Simulation summary

NaSn2P2 (R-3m) was studied in r2SCAN+rVV10, where its magnetic moment equals 0.00 μB/formula unit.

Within r2SCAN, Mg2Sn2As3P (C2) is found to have a magnetic moment per formula unit of 0.00 μB.

Within PBEsol, DyPd2In (Fm-3m) (remark: other calculations of this phase find no net moment) is found to have a net moment of 4.84 μB per formula unit.

Within r2SCAN+rVV10, WMoTe2 (P-6) is found to have a magnetic moment of 0.00 μB/formula unit.

Within r2SCAN+rVV10, Cs3As5O9 (P31m) is found to have a magnetic moment of 0.00 μB per formula unit.

Pr2Sc3S6 (C2/m) was studied in r2SCAN+rVV10 (remark: 4f moments left out), where its net moment equals 0.00 μB/formula unit.

Within LDA, PuPt (Pm-3m) (remark: another spin order may be lower) is found to have a net moment per formula unit of 5.28 μB.

Within PBEsol+SOC, MoClI3 (P6_3mc) (remark: another spin order may be lower) is found to have a magnetic moment of 1.99 μB per formula unit.

Within r2SCAN+rVV10, MgCdS2 (Pna2_1) is found to have a net moment per formula unit of 0.00 μB.

Within LDA+SOC, Co3Al (Fm-3m) is found to have a net magnetic moment per formula unit of 3.65 μB.

Ca2PdZrO6 (P21/m) was studied in r2SCAN, where its total magnetic moment equals 0.00 μB/formula unit.

FePtO3 (Cmmm) was studied in r2SCAN (remark: another spin order may be lower), where its total magnetic moment per formula unit equals 3.10 μB.

Cu2GaAlSe2S2 (C2) was studied in r2SCAN, where its total spin moment equals 0.00 μB per formula unit.

Within PBE, GdInN2 (R-3m) (remark: another spin order may be lower) is found to have a total spin moment of 7.0 μB/formula unit.

Within r2SCAN+rVV10, MnZrN (P4/mmm) is found to have a magnetic moment of 1.4 μB per formula unit.

Within r2SCAN, delafossite YCuO2 (R-3m) is found to have a net magnetic moment of 0.00 μB/formula unit.

KNdTe2 (R-3m) was studied in r2SCAN+rVV10 (remark: 4f moments left out), where its total magnetic moment per formula unit equals 0.00 μB.

HfTiTe (P4/nmm) was studied in r2SCAN+rVV10, where its net magnetic moment equals 0.00 μB/formula unit.

MgBe5N4 (P2/m) was studied in PBE, where its net magnetic moment per formula unit equals 0.00 μB.

Within r2SCAN+rVV10, TaIr (P4/mmm) is found to have a total spin moment per formula unit of 0.00 μB.

Mg4SnB2 (R3m) was studied in r2SCAN, where its net magnetic moment equals 0.00 μB per formula unit.

Within r2SCAN+rVV10, Au3VTe4 (P-43m) is found to have a net magnetic moment of 0.00 μB per formula unit.

potassium hexafluoroiridate(V) (R-3m) was studied in r2SCAN (remark: another spin order may be lower), where its net moment per formula unit equals 2.0 μB.

Within r2SCAN, RhRuO4 (I41md) is found to have a magnetic moment of 0.00 μB/formula unit.

KTiTaO5 (Pnma) was studied in r2SCAN, where its total spin moment equals 0.00 μB/formula unit.

Within r2SCAN+rVV10, K2UNp2Se6 (C2/m) is found to have a total spin moment per formula unit of 0.00 μB.

Within r2SCAN, Ti3CuP2 (P-4m2) is found to have a magnetic moment per formula unit of 0.00 μB.

Within r2SCAN, ScHf4N5 (I4/m) is found to have a total spin moment of 0.00 μB/formula unit.

Within r2SCAN+rVV10, BaV2Sb2 (I4/mmm) is found to have a net magnetic moment per formula unit of 6.0 μB.

Within PBEsol, Heusler FeCo2Ge is found to have a magnetic moment of 5.38 μB per formula unit.

KCu2TeCl8 (P-1) was studied in r2SCAN+rVV10, where its total magnetic moment equals 0.00 μB per formula unit.

Within r2SCAN+rVV10, FeN2Se2 (C2/m) is found to have a magnetic moment of 1.8 μB per formula unit.